Computed values

Task: estimate the DFT (r2SCAN) result for Ga₂Al₂NP₃ (Cm, no. 8) (+1% (100) biaxial strain).
Answer: calculated Eg (direct) 0.897 eV

Q: What does r2SCAN-L give for Pb2CdI6 (P-31m) (-2.25% biaxial strain in the (0001) plane)?
A: The calculated Eg (direct) is 2.836 eV.

Q: What does hybrid DFT (HSE06) give for AlSiO₃ (P-31m, no. 162)?
A: The calculated Eg (direct) is 7.188 eV.

Q: What does hybrid DFT (HSE06) give for calcium disulphide (I4/mcm, no. 140)?
A: The calculated Eg (direct) is 3.033 eV.

Q: What does DFT (r2SCAN) give for Pb₄SnS₃Se₂ (I4/mmm, no. 139) (under uniaxial strain of -2% in the [110] direction)?
A: The calculated Eg (direct) is 0.288 eV.

Q: What does HISS give for ordered ZnS₀.₅Se₀.₂₅Te₀.₂₅ (Pm, no. 6) (under biaxial strain of -2.4% in the (001) plane, other dimensions fixed)?
A: The calculated Eg (direct) is 2.075 eV.

Q: What does hybrid DFT (HSE06) give for BaAg₂SnS₂Se₂ (C2, no. 5)?
A: The calculated Eg (direct) is 1.726 eV.

Q: What does hybrid DFT (HSE06) give for ordered Sc₀.₅Ga₁.₅NAs (Cm, no. 8) (under an applied pressure of 3 GPa)?
A: The calculated Eg (direct) is 0.700 eV.

Task: estimate the rVV10 result for C₇H₄Br₂O (P2₁/m, no. 11) (-1.5% (010) biaxial strain).
Answer: calculated Eg (direct) 2.004 eV

Task: estimate the HSE06+D3(BJ) result for Hf₂SnS₂Se₄ (P3m1, no. 156) (under uniaxial strain of -1% in the [11-20] direction).
Answer: calculated Eg (direct) 1.882 eV, elastic strain energy 0.945 meV per atom and uniaxial stress σ (positive in tension) -1.321 GPa

Task: estimate the hybrid DFT (HSE06) result for LiAgScAlS₄ (I-4, no. 82) (keeping the LiAgAlGaS₄ lattice).
Answer: calculated Eg (direct) 3.752 eV, polycrystalline shear modulus in the Voigt-Reuss-Hill approximation 13.56 GPa, isotropic Young's modulus in the Voigt–Reuss–Hill (VRH) scheme 37.95 GPa, second-order elastic constant C11 78.89 GPa, second-order elastic constant C12 59.56 GPa and second-order elastic constant C13 57.72 GPa

Q: What does r2SCAN+SOC give for AlB₂N₃ (P6₃/m, no. 176)?
A: The calculated Eg (direct) is 3.472 eV.